First-principles data

α-TiO / r2SCAN / volume of the conventional unit cell: 214.0 Å³ / number of atoms in the cell: 20
TaSiGe (P3112) / r2SCAN+SOC / unit cell volume (Z = 3): 136.8 Å³ / volume per atom: 15.19 Å³
Li4ZrS4 (I-42m) / SCAN+rVV10 / volume of the conventional unit cell (18 atoms): 386.8 Å³
NbMoS3Se (P3m1) / GFN1-xTB (tight binding) / conventional cell volume (Z = 1): 104.4 Å³